Calculated properties

FrInS2 in C2/c by DFT-PBEsol => conventional cell volume 557.3 Å³, number of formula units Z 4
triclinic SrCaSnGeSe4 in No. 1 by DFT-PBEsol (remark: doubtful: it relaxed to a cell whose proportions differ from the given one's by over 8%) => cell volume (24 atoms) 643.2 Å³
triclinic Co8O(PO4)4Cl3 in No. 1 by r²SCAN+U => conventional cell volume 407.4 Å³, number of formula units Z 1
SnGeBi4Te8 in C2/m by DFT (LDA) => conventional cell volume 895.4 Å³, number of atoms in the cell 28, volume per atom 31.98 Å³
ZrCoNiZn in F-43m by optB88-vdW => cell volume 222.8 Å³, number of formula units Z 4, volume per atom 13.92 Å³
cubic Ti3SnC in No. 221 by r²SCAN-L => unit-cell volume 75.90 Å³, number of atoms in the cell 5
monoclinic GeSn3Si2N8 in No. 6 by PET-OMat-S (machine-learned potential) => unit cell volume 196.8 Å³, number of formula units Z 1, volume per atom 14.06 Å³
hexagonal BaAg2Al3 in No. 191 by DFT-PBEsol => unit cell volume 125.3 Å³, number of atoms in the cell 6
tetragonal Hf3SiO8 in No. 121 by DFT-PBEsol => cell volume V (Z = 2) 251.5 Å³
rhombohedral BiAsTe3 in No. 160 by HSE06+D3 => volume of the conventional unit cell (hexagonal axes) 460.3 Å³, number of atoms in the cell 15
rhombohedral Al5As3Sb2 in No. 160 by MACE-MPA-0 (machine-learned potential) => cell volume (hexagonal axes) 770.3 Å³, number of formula units Z 3
YAu in Cmcm by SevenNet-l3i5 (machine-learned potential) => unit-cell volume (8 atoms) 195.0 Å³
monoclinic GeSn3O8 in No. 12 by DFT-PBE => volume of the conventional unit cell 290.3 Å³, number of atoms in the cell 24
rhombohedral Zr2Pt2PbSn in No. 160 by DFT-r2SCAN => unit-cell volume (hexagonal axes, Z = 3) 397.1 Å³
tetragonal Hg2SnGeP4 in No. 82 by DFT-HSE06 => volume of the conventional unit cell 381.3 Å³, number of atoms in the cell 16
CaF2-type NiSi2 by DFT-r2SCAN => unit cell volume (Z = 4) 156.1 Å³
hexagonal BaScGeH in No. 187 by MS2 => conventional cell volume (Z = 1) 90.67 Å³
SrHfPtAu2 in Pnma by DFT-r2SCAN => unit cell volume 464.0 Å³, number of atoms in the cell 20
cubic LiSbSe2 in No. 227 by r²SCAN+rVV10 => conventional cell volume (Z = 16) 1460 Å³
orthorhombic FrLiCu2Cl4 in No. 23 by r²SCAN+rVV10 => unit cell volume (Z = 2) 442.9 Å³, volume per atom 27.68 Å³
orthorhombic MoCo in No. 51 by PET-OMat-S (machine-learned potential) => unit cell volume 51.60 Å³, number of atoms in the cell 4
Ag3InBi2 in Cmcm by r²SCAN+rVV10 => unit cell volume 582.7 Å³, number of atoms in the cell 24
chalcopyrite BeSnP2 by PET-OMAD-S (machine-learned potential) => volume of the unit cell (Z = 4) 312.3 Å³
orthorhombic Cu3SbSe3 in No. 62 by BLYP => unit cell volume 660.8 Å³, number of atoms in the cell 28